DFT results

wurtzite magnesium telluride by PBEsol → bulk modulus 36 GPa
Cd6TeS2Se3 (C2, #5) by PET-OMAD-S (machine-learned potential) → bulk modulus 52 GPa
delafossite CoPdO2 (R-3m) by r²SCAN → bulk modulus 229 GPa; vs measured: bulk modulus = 224 GPa (delafossite, 3rd-order Birch-Murnaghan fit, high-pressure XRD)
RbMn3CrO8 (P2/m) by r2SCAN+rVV10 → bulk modulus 60 GPa